{"formula": "B8 barium oxide", "xc": "HSE06", "theoretical band gap [eV]": 3.80, "measured": "BaO (phase not stated): band gap = 3.98 eV (2 K, direct, at X)"}
{"formula": "Ir12Co2Ni", "sg": "I4/m", "case": "-0.8% biaxial strain in the (001) plane", "xc": "PBEsol+DMFT", "theoretical band gap [eV]": 0.00}